Computed values

Compound	Symmetry	Theory	Mean atomic volume of the MLFF-optimized structure [Å³/atom]	MLFF-predicted E_form after MLFF relaxation [eV per atom]	MLIP energy above competing phases (MLIP-relaxed structures) [meV per atom]
La2MgSiN4	I-4	the learned potential PET-MAD, at its own relaxed structure and not DFT's	14.16	-1.267	222
Hf2VNi3	P63/mmc	the learned potential PET-OMATPES, at its own relaxed structure and not DFT's	14.07	-0.364	71
hexagonal BaIr₂	P6/mmm, No. 191	the learned potential PET-MAD, at its own relaxed structure and not DFT's	25.65	-0.271	93
W3Te4	R-3	the learned potential PET-MAD, at its own relaxed structure and not DFT's	26.34	-0.100	9